First-principles data

Crystal & Space group & Functional & Remark & Result \\
\hline
Cu3N & Pm-3m & r²SCAN & - & net magnetic moment 0.00 μB per formula unit \\
MnMgSi & P4/nmm, no. 129 & LDA & other calculations of this phase find no net moment & magnetic moment 1.57 μB/formula unit \\
CeGdO2S & P3m1 & r²SCAN & - & total spin moment 6.0 μB/formula unit \\
SnIrLaH$_2$ & P6$_3$/mmc, no. 194 & r²SCAN & - & net moment per formula unit 0.29 μB \\
GaMnLa$_2$O$_6$ & P2$_1$/c, no. 14 & r2SCAN+U & - & total magnetic moment 4.0 μB per formula unit \\
Nb$_7$B$_2$ & P4/m, no. 83 & r²SCAN & - & magnetic moment per formula unit 0.00 μB \\
MoAl$_6$O$_{12}$ & R$\bar{3}$, no. 148 & HSE06 & - & magnetic moment 0.00 μB/formula unit \\
NbAgSiS$_4$ & R$\bar{3}$m, no. 166 & r2SCAN+rVV10 & - & total spin moment per formula unit 0.00 μB \\
Pt$_3$Ta & P6$_3$/mmc, no. 194 & GGA-PBE & - & total magnetic moment per formula unit 0.00 μB \\
Nb$_4$TiS$_8$ & R3m, no. 160 & r²SCAN & - & total magnetic moment 0.00 μB/formula unit \\
Ga$_2$Pd$_3$Ni$_3$ & Pmmm, no. 47 & GGA-PBEsol & another spin order may be lower & magnetic moment per formula unit 1.33 μB \\
Y$_2$N & R$\bar{3}$m, no. 166 & rev-vdW-DF2 & - & net magnetic moment per formula unit 0.00 μB \\
CuAgCoTi & F$\bar{4}$3m, no. 216 & r²SCAN & another spin order may be lower & net magnetic moment per formula unit 1.1 μB \\
Sn$_8$RuMn$_3$ & P422, no. 89 & mBEEF & another spin order may be lower & total spin moment 9.94 μB/formula unit \\
NiCoZnO$_4$ & Imma, no. 74 & r²SCAN & another spin order may be lower & total spin moment 1.00 μB per formula unit \\
Ga$_4$LaLi$_2$ & R$\bar{3}$m, no. 166 & r2SCAN+D4 & - & total magnetic moment per formula unit 0.00 μB \\
Ge17Se2 & R-3m & r2SCAN+rVV10 & - & magnetic moment 0.00 μB/formula unit \\
MgZr3Co3Ru & Cm & r²SCAN & another spin order may be lower & total magnetic moment 1.73 μB per formula unit \\
MnBe$_2$K$_2$S$_4$ & C2/c, no. 15 & r²SCAN & - & total magnetic moment 0.00 μB per formula unit \\
ZnNi$_2$O$_5$ & C2/m, no. 12 & r2SCAN+U & - & net moment per formula unit 0.00 μB \\
Hg$_2$Mg$_7$Ba & P4/mmm, no. 123 & GGA-PBEsol & - & net magnetic moment 0.00 μB per formula unit \\
Fe4CoPt3 & I4/mmm & r²SCAN & - & total magnetic moment 15.46 μB/formula unit \\
AgRh & Pm$\bar{3}$m, no. 221 & HSE06 & another spin order may be lower & total spin moment 1.21 μB per formula unit \\
FeZr$_3$Sc$_3$Sb$_2$ & P$\bar{6}$2m, no. 189 & r²SCAN & - & net moment 3.10 μB per formula unit \\
MnAg$_2$Cl$_4$ & I$\bar{4}$2m, no. 121 & r2SCAN+U+rVV10 & - & total magnetic moment per formula unit 0.00 μB \\
AlZnSbS & R3m, no. 160 & r2SCAN+rVV10 & - & magnetic moment 0.00 μB/formula unit \\
Rh$_3$ErSi$_2$ & Cccm, no. 66 & r²SCAN & 4f moments left out & net magnetic moment 0.00 μB/formula unit \\
IrTcZr$_2$ & Fm$\bar{3}$m, no. 225 & r²SCAN & - & magnetic moment 0.00 μB per formula unit \\
Cs3TeI & R-3 & GGA-PBE & - & net magnetic moment 0.00 μB per formula unit \\
GaCoGe & P4/nmm, no. 129 & PBEsol+SOC & - & magnetic moment 0.5 μB per formula unit \\
MgMo$_2$OHTe$_4$Cl & P3m1, no. 156 & HSE06+D3 & - & total magnetic moment 0.00 μB/formula unit \\
antiperovskite Mn3RhN & Pm-3m & r²SCAN & - & total magnetic moment 0.00 μB per formula unit \\